DFT results

## AlTi4N3 MAX phase
DFT-PBEsol results
electrical resistivity at 300 K: 42.9 μΩ cm
experiment: resistivity 200 μΩ cm (ceramic)

## Pd3Bi2S2 (I2_13)
PBEsol+SOC results
electrical resistivity at 300 K: 59.0 μΩ cm